monoclinic Al2 Ta1 W1 [Pm, monoclinic] / r2SCAN meta-GGA / mean imaginary dielectric constant ε₂ due to interband transitions at wavelengths of 800 to 2500 nm: 26
rhombohedral K1 O12 Sb3 Zn4 [R3, rhombohedral] / r2SCAN meta-GGA / K phonon band center: 129 cm⁻¹ / Zn phonon band center: 187 cm⁻¹ / Sb phonon band center: 239 cm⁻¹ / O phonon band center: 462 cm⁻¹